{"compound": "CuPS", "space_group": "Pnma", "method": "HSE06 + SOC", "electron effective mass along the lightest direction [m_e]": 0.16, "electron effective mass along the heaviest direction [m_e]": 3.3, "conduction-band density-of-states effective mass [m_e]": 1.8, "300 K effective density of conduction-band states NC [cm⁻³]": 6e+19, "effective mass of a hole (m*h) [m_e]": 0.40, "hole effective mass along the lightest direction [m_e]": 0.20}